Formula & Symmetry & Case & Functional & Result \\
\hline
CaNi$_{2}$O$_{3}$(O$_{2}$) & Pmmn & - & r²SCAN+U & VB1–VB2 splitting in the spin channel of the VBM 0.00 eV \\
Y$_{2}$Pt$_{3}$Si$_{5}$ & Ibam & - & r²SCAN & resistivity–mean free path product along the worst axis 53.4 ×10⁻¹⁶ Ω m² \\
BaAu$_{2}$SiTe$_{4}$ (010) surface & I222 & terminated by 2 Te over BaAu$_{2}$Si, from the bulk band edges & r²SCAN+rVV10 & VBM depth below vacuum 4.8 eV \\
Ca$_{2}$PdPtGe$_{4}$ & Amm2 & - & r²SCAN & Fermi-level DOS including spin-orbit effects 0.29 per eV per atom \\